DFT results

With r2SCAN+U, we obtain for Cu3VO4 in I-42m, #121 a density of 5.40 g/cm³.
With r2SCAN+rVV10, we obtain for melt-quenched amorphous Te0.81Si0.11As0.08 (remark: a learned potential made the glass) a density of 5.283 g/cm³, a Young's modulus of 18.636 GPa, a mean coordination of 2.450, a mean bond length of 2.698 Å and a formation energy of 0.084 eV/atom.
Calculations on ScCuSeTe in R-3m, #166 with PBEsol yield a density of 5.610 g/cm³, a mean distance to the nearest neighbour of 2.588 Å, a lattice constant a of 4.017 Å, a lattice constant c of 40.03 Å and a mean distance from the Sc site to its 10 nearest neighbours of 3.262 Å.
With r²SCAN, we obtain for ZnSiF6 in R-3, #148 a density of 3.87 g/cm³ and a cohesive energy of 4.51 eV/atom.
With rev-vdW-DF2, we obtain for Sr4Te3 in R-3m, #166 a density of 4.32 g/cm³, an energy above competing phases of 59 meV/atom and a states at Fermi level of 0.23 per eV per atom.
Calculations on TiCo2PdSi5 in P3m1, #156 with r²SCAN yield a density of 5.419 g/cm³, a mean distance to the nearest neighbour of 2.324 Å, a lattice constant a of 3.826 Å, a lattice constant c of 9.972 Å and a mean distance from the Pd site to its 8 nearest neighbours of 2.511 Å.
With r²SCAN, we obtain for ordered Hf0.5Ti0.5Ru in P4/mmm, #123 a density of 11.37 g/cm³, an energy above competing phases of 30 meV/atom, a cohesive energy of 6.73 eV/atom and a states at Fermi level of 0.19 per eV per atom.
Calculations on Be4Al in I4/m, #87 with r²SCAN yield a density of 2.12 g/cm³, an energy above competing phases of 268 meV/atom, a cohesive energy of 3.49 eV/atom and a states at Fermi level of 0.29 per eV per atom.
Calculations on V3Mo3Ge2Si in P-62m, #189 with r²SCAN yield a density of 7.874 g/cm³, a mean distance to the nearest neighbour of 2.518 Å, a lattice constant a of 6.875 Å, a lattice constant c of 3.163 Å and a mean distance from the V site to its 13 nearest neighbours of 2.826 Å.
Calculations on Be3In2O4 in P-4m2, #115 with r²SCAN yield a density of 5.26 g/cm³, an energy above competing phases of 194 meV/atom, a cohesive energy of 5.20 eV/atom and a states at Fermi level of 0.07 per eV per atom.
Calculations on melt-quenched amorphous Se0.82Sb0.11S0.07 with r2SCAN+rVV10 yield a density of 4.404 g/cm³ and a mean bond length of 2.431 Å.
With r²SCAN, we obtain for Li2SnS3 in C2/c, #15 a density of 3.47 g/cm³, an energy above competing phases of 8 meV/atom and a cohesive energy of 3.59 eV/atom. Measurements on it find a density of 3.507 g/cm³ (monoclinic, X-ray density).
With r²SCAN, we obtain for Zr3Cd3O in Fd-3m, #227 a density of 8.08 g/cm³, an energy above competing phases of 45 meV/atom, a cohesive energy of 4.19 eV/atom and a states at Fermi level of 0.55 per eV per atom.
With r2SCAN+rVV10, we obtain for WSbO5 in I-4m2, #119 a density of 6.11 g/cm³, an energy above competing phases of 219 meV/atom, a cohesive energy of 5.42 eV/atom and a states at Fermi level of 0.08 per eV per atom.
Calculations on Mo3S3I in R-3, #148 with r²SCAN yield a density of 5.80 g/cm³, an energy above competing phases of 14 meV/atom and a cohesive energy of 4.59 eV/atom.
Calculations on amorphous Al64Ti19Si11Zn6 oxide with r2SCAN+rVV10 (remark: a learned potential made the glass) yield a density of 3.321 g/cm³, a Young's modulus of 136.215 GPa, a mean coordination of the cations of 4.689, a mean bond length of 1.832 Å and a formation energy of -3.119 eV/atom.
Calculations on YMnAlSi2 in P-3m1 with r²SCAN yield a density of 3.78 g/cm³, a cohesive energy of 4.49 eV/atom and a states at Fermi level of 0.206 per eV per atom.
With r2SCAN+rVV10, we obtain for melt-quenched amorphous Hf0.36Si0.26Nb0.23Y0.15Ox (remark: a learned potential made the glass) a density of 5.87 g/cm³.
With r²SCAN, we obtain for CaMgAuSi2 in I-4m2, #119 a density of 5.473 g/cm³, a mean distance to the nearest neighbour of 2.610 Å, a lattice constant a of 4.207 Å, a lattice constant c of 10.89 Å and a mean distance from the Ca site to its 16 nearest neighbours of 3.315 Å.
With r2SCAN+U, we obtain for layered LiCrO2 a density of 4.33 g/cm³ and an energy above competing phases of -139 meV/atom.
Calculations on Sc4Zr2Cu8Be12Zn3 in C2/m, #12 with r²SCAN yield a density of 5.40 g/cm³, an energy above competing phases of 23 meV/atom, a cohesive energy of 4.00 eV/atom and a states at Fermi level of 0.31 per eV per atom.
With r²SCAN, we obtain for K4Cu3Ag in Pmm2, #25 a density of 2.895 g/cm³, a mean distance to the nearest neighbour of 2.862 Å, a lattice constant a of 4.556 Å, a lattice constant b of 4.977 Å, a lattice constant c of 11.51 Å and a mean distance from K to its 2 nearest neighbours of 3.280 Å.
With r2SCAN+rVV10, we obtain for melt-quenched amorphous zirconium silicon lanthanum oxynitride (Zr0.55Si0.37La0.08O1.401N0.372) (remark: a learned potential made the glass) a density of 4.67 g/cm³.
Calculations on amorphous Al41Si38Y21 oxide with a learned potential yield a density of 3.133 g/cm³, a number density of 75.272 atoms/nm³ and a mean coordination of the cations of 4.643.
Calculations on PbBi7O8Cl8 in I4mm, #107 with HSE06+D3 yield a density of 7.93 g/cm³.
Calculations on Y2Sc4Si6O21 in P21/c, #14 with r²SCAN yield a density of 3.66 g/cm³, an energy above competing phases of 9 meV/atom and a cohesive energy of 6.85 eV/atom.
With PBEsol, we obtain for RbLiMgS2 in I-4m2, #119 a density of 2.640 g/cm³, a mean distance to the nearest neighbour of 2.668 Å, a lattice constant a of 4.107 Å, a lattice constant c of 13.48 Å and a mean distance from the Rb site to its 20 nearest neighbours of 3.820 Å.
Calculations on Cu2InO4 in I41/a, #88 with r2SCAN+U yield a density of 7.02 g/cm³ and an energy above competing phases of 32 meV/atom.
With r²SCAN, we obtain for Sr7Tc8O24 in Pm-3m, #221 a density of 6.07 g/cm³, an energy above competing phases of 17 meV/atom, a cohesive energy of 5.68 eV/atom and a states at Fermi level of 0.41 per eV per atom.
With r²SCAN, we obtain for Nb4Mn5Ge3 in C2/m, #12 a density of 8.13 g/cm³, an energy above competing phases of 77 meV/atom, a cohesive energy of 4.73 eV/atom and a states at Fermi level of 0.50 per eV per atom.
With r²SCAN, we obtain for Mg4Si in P-421c, #114 a density of 1.92 g/cm³, an energy above competing phases of 204 meV/atom, a cohesive energy of 2.22 eV/atom and a states at Fermi level of 0.39 per eV per atom.
With r2SCAN+rVV10, we obtain for LaNbS4 in I4/mcm, #140 a density of 3.37 g/cm³, an energy above competing phases of 237 meV/atom and a cohesive energy of 5.35 eV/atom.